Simulation summary

Formula  Symmetry  Functional  Result
NiCoB2  #11  PET-OMat-S (machine-learned potential)  unit cell volume (Z = 2) 63.09 Å³
Hf2SiGeO8  C222  SevenNet-l3i5+D3(BJ) (machine-learned potential)  unit cell volume 285.1 Å³; number of formula units Z 2
zinc-blende GaAs  F-43m  PBE+D3(BJ)  conventional cell volume 185.1 Å³; number of formula units Z 4
MnFe2O4  R-3  r2SCAN+U  unit cell volume (hexagonal axes) 1787 Å³; number of atoms in the cell 126
MgW4O12  #1  r2SCAN+U  cell volume V 207.1 Å³; number of formula units Z 1
Be2PtSe3  #164  DFT-r2SCAN  cell volume 225.8 Å³; number of atoms in the cell 12; volume per atom 18.82 Å³
SrAl2Si2O8  #147  DFT-r2SCAN  cell volume 177.9 Å³; number of atoms in the cell 13
Rb2TiBr4Cl2  #139  PET-OMat-S (machine-learned potential)  cell volume (Z = 2) 602.5 Å³
VO2  C2  DFT-HSE06  unit cell volume 273.1 Å³; number of formula units Z 8
cubic perovskite CsCaBr3  Pm-3m  r2SCAN+rVV10  conventional cell volume 181.0 Å³; number of atoms in the cell 5; volume per atom 36.20 Å³
InGa3P3Bi  #160  GFN1-xTB (tight binding)  unit cell volume (hexagonal axes) 640.5 Å³; number of atoms in the cell 24
CuSiAsTe  #160  DFT-PBEsol  cell volume V (hexagonal axes) 277.0 Å³; number of formula units Z 3
Y3PdAg2  #123  rev-vdW-DF2  unit-cell volume 135.9 Å³; number of atoms in the cell 6; volume per atom 22.65 Å³
Y4Sb2Te3  #215  PET-MAD-S 1.6 (machine-learned potential)  unit-cell volume (Z = 1) 361.1 Å³
TiMoN2  #156  PET-MAD-S 1.6 (machine-learned potential)  conventional cell volume 118.8 Å³; number of atoms in the cell 12
HfZrSn6S16  Cm  rev-vdW-DF2  volume of the conventional unit cell (48 atoms) 1101 Å³
Ti3Fe4Ge  P4/mmm  DFT-r2SCAN  unit-cell volume 98.16 Å³; number of formula units Z 1
Ag5Ga3  #12  DFT-PBEsol  cell volume V 263.0 Å³; number of formula units Z 2
C8H10P2  #14  rVV10  volume of the unit cell 430.1 Å³; number of atoms in the cell 40
SrLaO2F  #156  DFT-HSE06  conventional cell volume 84.95 Å³; number of atoms in the cell 5
Ni5Pd4Pt  #123  DFT-r2SCAN  cell volume 129.5 Å³; number of atoms in the cell 10
AgIO3  #29  optB88-vdW  volume of the conventional unit cell (Z = 8) 623.2 Å³
SrAg2SnS4  #23  DFT-r2SCAN  conventional cell volume (16 atoms) 384.6 Å³
AgBP2S6  #5  r2SCAN+rVV10  cell volume 413.5 Å³; number of atoms in the cell 20